Calculated properties

We ran r2SCAN on La6Al2GeS14 (space group P3) and found that its entropy of lattice vibrations at 50 K is 71 J/(mol K), its entropy of lattice vibrations at 100 K is 225 J/(mol K), its entropy of lattice vibrations at 200 K is 501 J/(mol K), its entropy of lattice vibrations at 298 K is 702 J/(mol K), its entropy of lattice vibrations at 600 K is 1081 J/(mol K) and its entropy of lattice vibrations at 1000 K is 1371 J/(mol K).
When CsNaPH (space group P3m1) is calculated with r²SCAN+rVV10, the entropy of lattice vibrations at 50 K is 25.6 J/(mol K), the entropy of lattice vibrations at 100 K is 59.6 J/(mol K), the entropy of lattice vibrations at 200 K is 108.0 J/(mol K), the entropy of lattice vibrations at 298 K is 140.8 J/(mol K), the entropy of lattice vibrations at 600 K is 202.4 J/(mol K) and the entropy of lattice vibrations at 1000 K is 249.6 J/(mol K).
We ran r2SCAN on lithium niobium oxide (Li2NbO3) (space group C2/m) and found that its entropy of lattice vibrations at 50 K is 3.6 J/(mol K), its entropy of lattice vibrations at 100 K is 18.6 J/(mol K), its entropy of lattice vibrations at 200 K is 62.4 J/(mol K), its entropy of lattice vibrations at 298 K is 103.2 J/(mol K), its entropy of lattice vibrations at 600 K is 193.2 J/(mol K) and its entropy of lattice vibrations at 1000 K is 266.4 J/(mol K).
When manganese molybdenum nitride (MnMoN2) (space group Pbcm) is calculated with r2SCAN, the entropy of lattice vibrations at 50 K is 2.8 J/(mol K), the entropy of lattice vibrations at 100 K is 14.0 J/(mol K), the entropy of lattice vibrations at 200 K is 42.0 J/(mol K), the entropy of lattice vibrations at 298 K is 68.4 J/(mol K), the entropy of lattice vibrations at 600 K is 127.6 J/(mol K) and the entropy of lattice vibrations at 1000 K is 176.0 J/(mol K).
When Heusler Co2MnSi is calculated with r2SCAN, the entropy of lattice vibrations at 50 K is 2.0 J/(mol K), the entropy of lattice vibrations at 100 K is 16.0 J/(mol K), the entropy of lattice vibrations at 200 K is 55.2 J/(mol K), the entropy of lattice vibrations at 298 K is 87.6 J/(mol K), the entropy of lattice vibrations at 600 K is 152.4 J/(mol K) and the entropy of lattice vibrations at 1000 K is 202.4 J/(mol K).
When calcium zinc titanium oxide (CaZnTi2O6) (space group C2/c) is calculated with r2SCAN, the entropy of lattice vibrations at 50 K is 12 J/(mol K), the entropy of lattice vibrations at 100 K is 48 J/(mol K), the entropy of lattice vibrations at 200 K is 127 J/(mol K), the entropy of lattice vibrations at 298 K is 194 J/(mol K), the entropy of lattice vibrations at 600 K is 343 J/(mol K) and the entropy of lattice vibrations at 1000 K is 463 J/(mol K).
When half-Heusler MgCuSb is calculated with r2SCAN, the entropy of lattice vibrations at 50 K is 9.6 J/(mol K), the entropy of lattice vibrations at 100 K is 34.2 J/(mol K), the entropy of lattice vibrations at 200 K is 75.3 J/(mol K), the entropy of lattice vibrations at 298 K is 102.9 J/(mol K), the entropy of lattice vibrations at 600 K is 153.6 J/(mol K) and the entropy of lattice vibrations at 1000 K is 191.4 J/(mol K).
When nickel germanide (NiGe) (space group P6_3/mmc) is calculated with r2SCAN, the entropy of lattice vibrations at 50 K is 5.8 J/(mol K), the entropy of lattice vibrations at 100 K is 20.2 J/(mol K), the entropy of lattice vibrations at 200 K is 45.8 J/(mol K), the entropy of lattice vibrations at 298 K is 63.8 J/(mol K), the entropy of lattice vibrations at 600 K is 97.4 J/(mol K) and the entropy of lattice vibrations at 1000 K is 122.6 J/(mol K).
When cadmium zinc telluride (CdZnTe2) (space group R3m) is calculated with r²SCAN+rVV10, the entropy of lattice vibrations at 50 K is 36.4 J/(mol K), the entropy of lattice vibrations at 100 K is 80.8 J/(mol K), the entropy of lattice vibrations at 200 K is 141.2 J/(mol K), the entropy of lattice vibrations at 298 K is 179.2 J/(mol K), the entropy of lattice vibrations at 600 K is 247.6 J/(mol K) and the entropy of lattice vibrations at 1000 K is 298.4 J/(mol K).
We ran r2SCAN on RuO(SO4) (space group C2/c) and found that its entropy of lattice vibrations at 100 K is 26.6 J/(mol K), its entropy of lattice vibrations at 200 K is 70.0 J/(mol K), its entropy of lattice vibrations at 298 K is 109.2 J/(mol K), its entropy of lattice vibrations at 600 K is 202.3 J/(mol K) and its entropy of lattice vibrations at 1000 K is 282.8 J/(mol K).
When Zn2SiF8 (space group C2/m) is calculated with r2SCAN, the entropy of lattice vibrations at 50 K is 15 J/(mol K), the entropy of lattice vibrations at 100 K is 57 J/(mol K), the entropy of lattice vibrations at 200 K is 150 J/(mol K), the entropy of lattice vibrations at 298 K is 228 J/(mol K), the entropy of lattice vibrations at 600 K is 395 J/(mol K) and the entropy of lattice vibrations at 1000 K is 529 J/(mol K).
When Hg4TeS3 (space group Pmn2_1) is calculated with r²SCAN+rVV10, the entropy of lattice vibrations at 50 K is 114.4 J/(mol K), the entropy of lattice vibrations at 100 K is 197.6 J/(mol K), the entropy of lattice vibrations at 200 K is 311.2 J/(mol K), the entropy of lattice vibrations at 298 K is 384.8 J/(mol K), the entropy of lattice vibrations at 600 K is 520.8 J/(mol K) and the entropy of lattice vibrations at 1000 K is 622.4 J/(mol K).